Simulation summary

MoPt2-type VPt2
functional: DFT-PBE
unit cell volume: 88.20 Å³
number of atoms in the cell: 6

paraelectric SbSI
functional: r2SCAN+rVV10
unit cell volume: 360.8 Å³
number of formula units Z: 4
volume per atom: 30.07 Å³

rhombohedral CrCl3
functional: r2SCAN+U+rVV10
unit cell volume (hexagonal axes): 533.0 Å³
number of formula units Z: 6

Ti4GaC2O (P-6m2)
functional: DFT-PBEsol
unit cell volume (Z = 1): 92.08 Å³

D022 NbAl3 (I4/mmm)
functional: WC
unit cell volume (Z = 2): 125.4 Å³

Mg2AgB2 (R-3m)
functional: DFT (r2SCAN)
unit cell volume (hexagonal axes): 197.8 Å³
number of formula units Z: 3

Hf3TiC4 (Pm-3m)
functional: DFT (r2SCAN)
unit cell volume: 95.76 Å³
number of formula units Z: 1

HgPb5Sn2 (P4/mmm)
functional: DFT (r2SCAN)
unit cell volume (8 atoms): 235.6 Å³